Computed values

Nb2Fe2CoSi (Cmcm) by DFT-r2SCAN → cell volume (Z = 4) 321.1 Å³, volume per atom 13.38 Å³
ZrCuSiAs (P4/nmm) by PET-OMat-S (machine-learned potential) → cell volume 130.3 Å³, number of formula units Z 2, volume per atom 16.29 Å³
Rb2Sn2O3 (R-3m) by SCAN → cell volume (hexagonal axes) 483.1 Å³, number of formula units Z 3
MgZn3Te4 (I-42m) by DFT-PBE → cell volume 498.7 Å³, number of formula units Z 2